| Formula | Space group | Functional | Result |
|---|---|---|---|
| MnGaSi | I4/mmm, tetragonal | PET-OMat-S (machine-learned potential) | conventional cell volume (12 atoms) 163.7 Å³ |
| Ni2AuCu | P4/mmm, tetragonal | EAM (force field) | unit-cell volume (4 atoms) 50.41 Å³ |